Simulation summary

When CaCuPtO4 [C2/c] is calculated with r²SCAN, the E_above_hull is 51 meV per atom, the atomisation energy per atom is 4.74 eV per atom, the density is 7.28 g/cm3 and the energy of formation including the spin-orbit interaction is -1.462 eV per atom. When ordered Mg₀.₂₅Zn₀.₇₅S [I4̄2m] is calculated with r²SCAN, the E_above_hull is 17 meV per atom, the atomisation energy per atom is 3.38 eV per atom and the density is 3.56 g/cm3. When BaBrCl (Pnma) is measured, the density is 4.5 g/cm³ (Eu-doped). When cotunnite-type barium bromide chloride is calculated with r2SCAN+rVV10, the E_above_hull is 0.0 meV per atom, the atomisation energy per atom is 4.50 eV per atom and the density is 4.54 g/cm3. When La5Si3N9 [Cmce] is calculated with r²SCAN, the E_above_hull is 0.0 meV per atom, the atomisation energy per atom is 6.10 eV per atom and the density is 6.14 g/cm3. We ran r²SCAN on LiAgSiF6 [P-31c] and found that its E_above_hull is 8 meV per atom, its atomisation energy per atom is 4.51 eV per atom and its density is 3.85 g/cm3. We ran r2SCAN+U on Rb2CuV2O4(PO4)2 [P21/c] and found that its E_above_hull is 0.0 meV per atom and its density is 3.63 g/cm3. When LiPbInBr4 [P21/m] is calculated with r2SCAN+rVV10, the E_above_hull is 52 meV per atom, the atomisation energy per atom is 3.01 eV per atom, the density is 5.10 g/cm3 and the energy of formation including the spin-orbit interaction is -1.068 eV per atom. We ran r²SCAN on AlZn₂CuS₄ [I4̄2m] and found that its E_above_hull is 1 meV per atom, its atomisation energy per atom is 3.76 eV per atom and its density is 3.83 g/cm3. When Li₂Pt(OH)₆ (lithium hexahydroxoplatinate(IV)) [P2₁/c] is calculated with r²SCAN, the E_above_hull is 0.0 meV per atom, the atomisation energy per atom is 3.90 eV per atom, the density is 4.25 g/cm3 and the energy of formation including the spin-orbit interaction is -1.247 eV per atom. When CsSiHTeSe [Cm] is calculated with r2SCAN+rVV10, the E_above_hull is 44 meV per atom, the atomisation energy per atom is 3.25 eV per atom, the density is 4.02 g/cm3 and the energy of formation including the spin-orbit interaction is -0.624 eV per atom. Measurements on CoAl2O4 (Fd-3m) find a density of 4370 kg/m³ (291 K). When CoAl₂O₄ (cobalt aluminate) [P3m1] is calculated with r2SCAN+U, the E_above_hull is 14 meV per atom and the density is 4.41 g/cm3. We ran r2SCAN+rVV10 on C₃H₁₁N₆O₃PS₂ [P1̄] and found that its E_above_hull is 54 meV per atom, its atomisation energy per atom is 4.26 eV per atom and its density is 1.73 g/cm3. When DyLi₃P₂ [P3̄m1] is calculated with r²SCAN (remark: 4f levels left out), the E_above_hull is 0.0 meV per atom and the density is 4.24 g/cm3. We ran r²SCAN on TaKCl₂F₄ [P4₂/mcm] and found that its E_above_hull is 18 meV per atom, its atomisation energy per atom is 4.79 eV per atom, its density is 3.53 g/cm3 and its energy of formation including the spin-orbit interaction is -2.924 eV per atom. When BiSr₆P₂I₃ [C2/m] is calculated with r2SCAN+rVV10, the E_above_hull is 19 meV per atom, the atomisation energy per atom is 3.74 eV per atom, the density is 4.50 g/cm3 and the energy of formation including the spin-orbit interaction is -1.586 eV per atom. Experiment gives Gd2Ge2O7 (phase not stated) a density of 6.7 g/cm³. We ran r²SCAN on Gd2Ge2O7 [C2/m] and found that its E_above_hull is 18 meV per atom, its atomisation energy per atom is 6.01 eV per atom and its density is 5.94 g/cm3. We ran r2SCAN+U on USmBa₂O₆ [I4/m] (remark: 4f levels left out) and found that its E_above_hull is 0.0 meV per atom, its density is 7.42 g/cm3 and its M_tot (excl. 4f) is 0.00 μB per formula unit. We ran r2SCAN+U on TlInPuCl6 [Pc] and found that its E_above_hull is 155 meV per atom and its density is 4.81 g/cm3. When CrScTeO₆ [P3̄1c] is calculated with r2SCAN+U, the E_above_hull is 21 meV per atom, the density is 5.28 g/cm3 and the energy of formation including the spin-orbit interaction is -2.321 eV per atom. We ran r2SCAN+U+rVV10 on CoTl₃Na₃Br₈ [R3̄m] and found that its E_above_hull is 45 meV per atom, its density is 4.90 g/cm3 and its energy of formation including the spin-orbit interaction is -1.157 eV per atom. When Bi₂OSe₂ [Cmc2₁] is calculated with r2SCAN+rVV10, the E_above_hull is 70 meV per atom, the atomisation energy per atom is 3.38 eV per atom, the density is 8.03 g/cm3 and the energy of formation including the spin-orbit interaction is -0.574 eV per atom. When ZrVBr6 [P-31m] is calculated with r2SCAN+U+rVV10, the E_above_hull is 17 meV per atom and the density is 4.28 g/cm3. We ran r²SCAN on WInYO₆ [P4₂nm] and found that its E_above_hull is 68 meV per atom, its atomisation energy per atom is 6.13 eV per atom, its density is 6.90 g/cm3 and its energy of formation including the spin-orbit interaction is -2.622 eV per atom. We ran r2SCAN+rVV10 on C₄H₆B₁₂Cs₂I₁₂N₂ [C2/m] and found that its E_above_hull is 164 meV per atom, its atomisation energy per atom is 4.27 eV per atom, its density is 3.76 g/cm3 and its energy of formation including the spin-orbit interaction is -0.341 eV per atom. When Zn₂OSe [I4̄2d] is calculated with r²SCAN, the E_above_hull is 102 meV per atom, the atomisation energy per atom is 3.22 eV per atom and the density is 5.71 g/cm3. We ran r2SCAN+U on ordered W₀.₅Mo₀.₅O₂ [Cmmm] and found that its E_above_hull is 0.0 meV per atom and its density is 8.08 g/cm3. When SrBi2Te4 [Cmcm] is calculated with r2SCAN+rVV10, the E_above_hull is 74 meV per atom, the atomisation energy per atom is 3.14 eV per atom, the density is 6.75 g/cm3 and the energy of formation including the spin-orbit interaction is -0.633 eV per atom. When GdAlO3 (perovskite, Pnma) is measured, the density is 7.4 g/cm³ (theoretical full density). When GdAlO3 [Imma] is calculated with r²SCAN, the E_above_hull is 10 meV per atom, the atomisation energy per atom is 6.80 eV per atom and the density is 7.49 g/cm3. When CuBa₂Ge₂O₇ [P4̄2₁m] is calculated with r²SCAN, the E_above_hull is 29 meV per atom, the atomisation energy per atom is 5.15 eV per atom and the density is 5.04 g/cm3. We ran r²SCAN on Y(SO₄)(OH) (yttrium hydroxysulfate) [P2₁/c] and found that its E_above_hull is 0.0 meV per atom, its atomisation energy per atom is 5.24 eV per atom and its density is 3.79 g/cm3. We ran r2SCAN+rVV10 on C₁₄H₁₂N₄O₂S [P1̄] and found that its E_above_hull is 265 meV per atom, its atomisation energy per atom is 5.04 eV per atom and its density is 1.53 g/cm3. We ran r2SCAN+rVV10 on HoPrH₂Br₄ [P6̄m2] (remark: 4f levels left out) and found that its E_above_hull is 16 meV per atom and its density is 5.65 g/cm3.